Within r2SCAN+rVV10, RhSF in P3m1 (at 300 K) is found to have a κL along a of 53 W/m-K, a LTC along the b-axis of 53 W/m-K and a κL,c of 3.5 W/m-K.

Ti4VN4 in I4/m was studied in r²SCAN, where its mean Bader atomic volume of titanium equals 8.8 Å3, its mean Bader atomic volume of vanadium equals 12.8 Å3 and its mean Bader atomic volume of nitrogen equals 11.1 Å3.

The (010) surface of lithium hydrogen sulfate (LiHSO4) in P21/c (terminated by LiO over O, from the bulk band edges) was studied in r2SCAN+rVV10, where its surface ionization potential equals 7.86 eV.

Within HSE, SmDyBr3 in C2/m (remark: 4f levels left out) is found to have a calculated minimum direct band gap of 1.23 eV.

Within r2SCAN+rVV10 shifted to the HSE06 gap, CrPSe3 in P-1 is found to have a calculated excess of the optical onset over the energy gap of 0.10 eV, an α_dir(589 nm) of 30 per μm and an ideal PCE at 0.5 μm absorber thickness (direct transitions only) of 23.8 %.

monoclinic bismuth scandate was studied in HSE, where its ε_inf equals 4.92, its RI equals 2.22, its birefringence Δn equals 0.096, its below-bandgap Fresnel reflectance equals 0.143 and its αel equals 9.31 Å³ per formula unit.

Within r2SCAN+U+rVV10, Li2WBr6 in R-3 is found to have an E_above_hull of 0.0 meV/atom and a theoretical density of 4.87 g/cm^3.

TiNbCo2Cu2 in P-3m1 was studied in r²SCAN, where its theoretical density equals 8.387 g/cm^3, its average distance from each atom to its closest neighbor equals 2.529 Å, its unit cell dimension a equals 4.134 Å, its c-axis lattice parameter equals 5.160 Å and its average distance from Co to its 11 nearest neighbors equals 2.650 Å.

Within r2SCAN+U and HSE06, NaMoF6 in C2/m is found to have a position of the strongest infrared absorption band of 638 1/cm, a maximum IR mode intensity of 600 km/mol, a total IR intensity of 2178 km/mol and a highest LO frequency of the IR-active modes of 729 1/cm.

Rh10HfGe5 in Pm was studied in r2SCAN+SOC, where its N(E) within ~0.4 eV of EF equals 0.456 states/eV per atom.

Within r2SCAN + SOC, mobile electrons in Cu2CdIn2Se5 in Cm (remark: The undoped crystal's own electrons and holes change the coefficient by 10 μV/K or more up to 10¹⁸ per cm³ at 300 K, up to 10¹⁹ at 600 K and up to 10¹⁹ at 900 K, and the second set's often at heavier doping and lower temperature too. Those values hang on the gap, and on giving electrons and holes the same relaxation time. r2SCAN can close a real gap. HSE06 gives these bands a gap of 0.58 eV) is found to have a maximum S²σ/τ at 300 K of 0.65 ×10¹⁰ W/(m K² s), a maximum S²σ/τ at 600 K of 2.3 ×10¹⁰ W/(m K² s) and a maximum S²σ/τ at 900 K of 5.0 ×10¹⁰ W/(m K² s).

LaAlN2 in I-42d was studied in r²SCAN, where its theoretical density equals 5.71 g/cm^3, its E_compound − E_competing phases equals 170 meV/atom and its E_coh equals 5.70 eV per atom.

Within r²SCAN, Ti3Mn2Pt in P4/mmm is found to have a partial DOS of Ti 3d states at EF per eV and Ti atom of 0.18, a partial DOS of Mn 3d states at EF per eV and Mn atom of 0.24 and a partial DOS of Pt 5d states at EF per eV and Pt atom of 0.17.

VFeRhZn in F-43m was studied in r²SCAN, where its partial DOS of V 3d states at EF per eV and V atom equals 0.45, its partial DOS of Fe 3d states at EF per eV and Fe atom equals 0.92, its partial DOS of Rh 4d states at EF per eV and Rh atom equals 0.35 and its partial DOS of Zn 3d states at EF per eV and Zn atom equals 0.015.

Within r²SCAN, LaAu9Sn2 in R-3m is found to have a principal component of the electric field gradient at the lanthanum site of 11.0 ×10²¹ V/m², an asymmetry parameter η of the La EFG tensor of 0.00, a size of the La NMR quadrupolar coupling CQ of 54.8 MHz, a highest-frequency La NQR line of 11.8 MHz, a principal component of the electric field gradient at the tin site of -3.02 ×10²¹ V/m² and an asymmetry parameter η of the Sn EFG tensor of 0.00.

Within r2SCAN shifted to the HSE06 gap + SOC, Bi3InSe6 in Cmc21 is found to have a zero-frequency electronic refractive index of 4.10, an ε_inf of 16.8, a 589 nm refractive index of 4.29, a long-wavelength refractive-index anisotropy of 0.276, a birefringence (λ = 589 nm) of 0.192 and a photon energy at which the direct absorption coefficient reaches 1 μm⁻¹ of 1.12 eV.

La5Ag4Zn in P4/mmm was studied in r²SCAN, where its calculated band gap equals 0.00 eV.

Within HSE, GdCuSTe in R-3m (under uniaxial strain of +1% in the [0001] direction, other dimensions fixed) is found to have a largest atomic spin magnetic moment of 6.871 Bohr magnetons.

Within GGA-PBEsol, HgCdSBr in Cmmm is found to have a mean atomic volume of 26.6 Å³ per atom.

Within r²SCAN, CaLaGaAl in F-43m is found to have a density of states at the Fermi energy of 0.64 per eV per atom.

InPaI6 in C2/m was studied in r2SCAN+rVV10 shifted to the HSE06 gap, where its calculated excess of the optical onset over the energy gap equals 0.42 eV, its photon energy at which the direct absorption coefficient reaches 10 μm⁻¹ equals 2.29 eV, its α_dir(589 nm) equals 1.1 per μm and its ideal PCE at 0.5 μm absorber thickness (direct transitions only) equals 16.6 %.

Within r2SCAN+U, Cs2Cu3ZrF12 in R-3m is found to have an avg. Bader charge (Cs) of 0.95 e, an avg. Bader charge (Cu) of 1.45 e, an avg. Bader charge (Zr) of 2.86 e and an avg. Bader charge (F) of -0.76 e.

A two-dimensional crystal of Hf3Ti2Se10 in C2/m (2-layer-thick film) was studied in HISS, where its conduction band minimum below the vacuum level equals 5.11 eV.

A dilute Zr solute in Mo3Al8 in C2/m was studied in r²SCAN (remark: it replaces Mo; with a chemical potential of -0.94 eV for the replaced atom), where its heat of solution ΔH_sol from the pure element equals -0.39 eV.